Simulation summary

Cr<sub>3</sub>Fe<sub>3</sub>Na<sub>4</sub>O<sub>12</sub> (F222, orthorhombic); PBE+U; unit-cell volume (88 atoms) 968.0 Å³; volume per atom 11.00 Å³
Be<sub>3</sub>Ir<sub>2</sub>Rh<sub>2</sub> (I4/mmm, tetragonal); r²SCAN; unit-cell volume (14 atoms) 156.5 Å³
ordered Mg<sub>7</sub>Ga<sub>0.5</sub>Al<sub>0.5</sub> (P-6m2, hexagonal); r²SCAN; conventional cell volume 344.2 Å³; number of atoms in the cell 16; volume per atom 21.51 Å³
Fe<sub>7</sub>NRh (I-4m2, tetragonal); r²SCAN; unit cell volume 210.1 Å³; number of atoms in the cell 18; volume per atom 11.67 Å³
PtNi3Cu2 (P-3m1); HSEsol; conventional cell volume (12 atoms) 144.9 Å³
Co<sub>3</sub>F<sub>8</sub> (Cmmm, orthorhombic); r²SCAN; unit cell volume 262.7 Å³; number of formula units Z 2
BeC<sub>2</sub>Mg<sub>3</sub> (Pn-3m, cubic); r²SCAN; unit cell volume (Z = 2) 141.3 Å³
HNS<sub>7</sub> (Pnma, orthorhombic); r²SCAN+rVV10; cell volume 774.0 Å³; number of atoms in the cell 36
AlCaGePd (R3m, rhombohedral); vdW-DF2; cell volume (hexagonal axes) 270.5 Å³; number of atoms in the cell 12; volume per atom 22.54 Å³
monoclinic O<sub>2</sub>Zr (P2<sub>1</sub>/c, monoclinic); PBEsol, at 300 K with vibrations, on the crystal relaxed again in that; cell volume V (Z = 4) 140.9 Å³
INTi<sub>2</sub> (P-6m2, hexagonal); PET-OMAD-S (machine-learned potential); unit cell volume (Z = 1) 59.78 Å³
Ga<sub>2</sub>N<sub>4</sub>NiZr (P31m, trigonal); r²SCAN; volume of the conventional unit cell 563.0 Å³; number of atoms in the cell 48